Compound, Symmetry, Theory, Remark, Result
orthorhombic NaCa2Cu3Sb3, "Pnma, No. 62", r2SCAN, -, cell volume V (36 atoms) 783.7 Å³
benzene I (C6H6), -, HSE06+D3(BJ), -, conventional cell volume (Z = 4) 457.0 Å³; volume per atom 9.520 Å³
monoclinic BaSrMn4O6, "C2/m, No. 12", PET-OMat-S (machine-learned potential), doubtful: it relaxed to a cell whose proportions differ from the given one's by over 8%, unit cell volume 370.4 Å³; number of atoms in the cell 24
Na3GdMn3O3(AsO4)3, P63/m, r²SCAN+U, -, unit-cell volume 639.5 Å³; number of atoms in the cell 50
monoclinic Y2Cr4Si3C3, "C2/c, No. 15", r2SCAN, -, cell volume (48 atoms) 618.7 Å³; volume per atom 12.89 Å³
rhombohedral BiSbTe2S, "R3m, No. 160", HSE06+D3, -, unit cell volume (hexagonal axes) 428.4 Å³; number of atoms in the cell 15
orthorhombic Ag5Pd5Sn2, "Pmmm, No. 47", PBEsol, -, volume of the unit cell 196.8 Å³; number of formula units Z 1
trigonal Bi2SbSe3, "P-3m1, No. 164", PET-OMat-S (machine-learned potential), -, conventional cell volume 165.4 Å³; number of formula units Z 1; volume per atom 27.56 Å³
tetragonal Mg5Ta4, "I4/mmm, No. 139", HSEsol, -, unit cell volume (Z = 2) 348.9 Å³
CaFeO3, R-3c, r2SCAN, -, unit-cell volume (hexagonal axes) 315.6 Å³; number of atoms in the cell 30
tetragonal In4NP2Sb, "P-4m2, No. 115", HSE06, -, cell volume V 196.9 Å³; number of formula units Z 1
trigonal La3PtAu2As3, "P3m1, No. 156", r2SCAN, -, unit-cell volume (9 atoms) 235.8 Å³
beta-NiAs2, -, r2SCAN, -, unit cell volume (Z = 2) 97.56 Å³
tetragonal Ba2SnTiO6, "P4mm, No. 99", PBE, -, cell volume 140.9 Å³; number of atoms in the cell 10
tetragonal Cd2SnSe4, "I-4, No. 82", r²SCAN+rVV10, -, unit cell volume 394.5 Å³; number of formula units Z 2; volume per atom 28.18 Å³
monoclinic Zn2Ga2Sn2BiSb5, "C2, No. 5", r2SCAN, -, conventional cell volume (Z = 2) 749.9 Å³
orthorhombic Rb(H2SeO3)(HSeO3), "P2_12_12_1, No. 19", vdW-DF-cx, -, unit cell volume 656.6 Å³; number of formula units Z 4
orthorhombic Mn9CoGe4, "I222, No. 23", r2SCAN, -, unit cell volume 390.0 Å³; number of formula units Z 2
orthorhombic CdSiAs2, "Amm2, No. 38", r2SCAN, -, volume of the unit cell (Z = 8) 792.9 Å³; volume per atom 24.78 Å³
tetragonal CrF3, "I4/mcm, No. 140", r²SCAN+U, -, volume of the unit cell 209.8 Å³; number of atoms in the cell 16
monoclinic Li3TaO4, "P2/c, No. 13", r2SCAN, -, volume of the conventional unit cell 149.0 Å³; number of atoms in the cell 16
tetragonal Ta49Ni11Si12, "P422, No. 89", r2SCAN, -, unit cell volume 1146 Å³; number of atoms in the cell 72
ilmenite-type MgGeO3, R-3, rigid-ion Morse (force field), -, "unit-cell volume (hexagonal axes, 30 atoms) 297.7 Å³"
rhombohedral In4BNSb4, "R3m, No. 160", r2SCAN, -, volume of the conventional unit cell (hexagonal axes) 822.9 Å³; number of atoms in the cell 30; volume per atom 27.43 Å³